Q: What does r²SCAN give for Sc4CoPt2Zn in R-3m?
A: The intraband plasma frequency is 3.68 eV, the rms Fermi velocity ⟨v_F²⟩^(1/2) is 4.90 ×10⁵ m/s, the figure of merit ρ0λ is 18.5 ×10⁻¹⁶ Ω m², the ωp,min is 3.64 eV, the maximum plasma frequency is 3.70 eV and the electrical resistivity times electron mean free path (ρ·λ) for transport along the best axis is 18.4 ×10⁻¹⁶ Ω m².